Ba5Hf2W2O15 (space group P-3m1)
functional: DFT-r2SCAN
net magnetic moment per formula unit: 0.00 μB

Rb2BeSiTe2Se2 (space group Cc)
functional: r2SCAN+rVV10
total spin moment: 0.00 μB per formula unit

La4W5ReO24 (space group P1)
functional: DFT-HSE06
remark: the magnetic order is undecided
net magnetic moment: 1.00 μB/formula unit

La2VTcO6 (space group R-3)
functional: r2SCAN+U
magnetic moment: 0.00 μB per formula unit

MgGa2O(BO3)2 (space group C2)
functional: DFT-HSE06
magnetic moment: 0.00 μB/formula unit

GdTi4C2O4 (space group Cmc21)
functional: DFT-r2SCAN
remark: the magnetic order is undecided
magnetic moment: 6.48 μB per formula unit

La3BiTe2 (space group P-3m1)
functional: DFT-r2SCAN
magnetic moment: 0.00 μB/formula unit

YRe2SiC (space group C2/m)
functional: DFT-r2SCAN
total spin moment: 0.00 μB per formula unit

Lu2MnGeTe5 (space group P3m1)
functional: DFT-PBEsol
remark: another spin order may be lower
net magnetic moment: 5.00 μB/formula unit

Co2Pd2Ni3 (space group C2/m)
functional: LDA+SOC
remark: another spin order may be lower
net moment: 6.02 μB per formula unit

Sr2BiNbO6 (space group P21/c)
functional: DFT-r2SCAN
magnetic moment per formula unit: 0.00 μB

antifluorite Li2S
functional: r2SCAN+rVV10
total spin moment: 0.00 μB per formula unit